{"compound": "AuOF", "space_group": "R-3, no. 148", "system": "mobile holes (h⁺)", "method": "HSE06 with spin–orbit coupling", "remark": "The holes are so heavy that they may hop rather than move in bands, which the calculation assumes", "Seebeck coefficient α for a doping density of 1e+18/cm³ at 900 K [μV K⁻¹]": 814, "Seebeck coefficient α for a doping density of 1e+19/cm³ at 900 K [μV K⁻¹]": 616, "Seebeck coefficient α for a doping density of 1e+20/cm³ at 900 K [μV K⁻¹]": 417, "Seebeck coefficient α for a doping density of 1e+21/cm³ at 900 K [μV K⁻¹]": 218}